Simulation summary

tetragonal CsLi<sub>2</sub>I<sub>3</sub> (space group P-4m2), at a pressure of 4 GPa by r2SCAN+D4 => lowest optical phonon at the zone centre (negative if imaginary) 36.78 cm⁻¹, mean electronic relative permittivity 3.476, long-wavelength refractive index (mean over directions) 1.865, birefringence (extraordinary less ordinary index) 0.002
cubic ZrYF<sub>6</sub> (space group Fm-3m), at the lattice parameters of ScZrF<sub>6</sub> by DFT (PBEsol) => lowest optical phonon at the zone centre (negative if imaginary) -110.9 cm⁻¹
orthorhombic Pt<sub>3</sub>Na<sub>2</sub>Se<sub>4</sub> (space group Fmmm) by DFT (PBEsol) => lowest optical phonon at the zone centre (negative if imaginary) -44.66 cm⁻¹
orthorhombic PdSbAs (space group Pmn2<sub>1</sub>) by r2SCAN meta-GGA => lowest optical phonon at the zone centre (negative if imaginary) 84.06 cm⁻¹